La-Ir compound La4Ir (#141), (101) facet; DFT-PBEsol; vacuum work function 2.79 eV
Y4TaN5 (yttrium tantalum nitride) (#79), (130) facet; DFT-r2SCAN; vacuum work function 1.67 eV
Sr2Sb (strontium antimonide) (#139), (103) facet, terminated by Sr over Sr and Sb; r2SCAN+rVV10; vacuum work function 2.79 eV
Co-Be compound CoBe5 (#216), (100) facet, terminated by a half-occupied layer of Be over 2 Be; DFT-r2SCAN; vacuum work function 4.85 eV
La6Mg23C (lanthanum magnesium carbide) (#225), (100) facet, terminated by 4 Mg over 4 Mg and La; DFT-r2SCAN; vacuum work function 3.44 eV
CaGe2 (calcium digermanide) (#141), (112) facet; DFT-PBEsol; vacuum work function 3.92 eV
Ba5Al5Si (barium aluminum silicide) (#187), (10-11) facet, terminated by Al over Ba; DFT-r2SCAN; vacuum work function 2.30 eV
LaAgIn5 (P4/mmm), (112) surface, ending in 2 In over LaAgIn; DFT-r2SCAN; vacuum work function 3.89 eV
Ti3La6O5Se9 (001) surface (#12), terminated by Se over Se, LaTiSe (out of La2TiSe) and Se; DFT-r2SCAN; vacuum work function 4.02 eV
TaW2B (tantalum tungsten boride) (#63), (113) facet; DFT-r2SCAN; vacuum work function 4.44 eV
Hf4TaN5 (hafnium tantalum nitride) (#87), (100) facet; DFT-r2SCAN; vacuum work function 2.69 eV
full-Heusler AlTaFe2 (110) surface (#225), no spin; DFT-r2SCAN; vacuum work function 4.64 eV
LaPt5Ge2 (lanthanum platinum germanide) (#71), (103) facet; DFT-r2SCAN; vacuum work function 4.36 eV
Ir-Sn compound Ir2Sn3 (#15), (100) facet, 9.9 Å film; BLYP; vacuum work function 3.77 eV
Na3Ag3Ga8 (Immm), (130) surface; DFT-r2SCAN; vacuum work function 3.81 eV
W-Rh-Sn compound WRh6Sn (#123), (111) facet; DFT-r2SCAN; vacuum work function 4.50 eV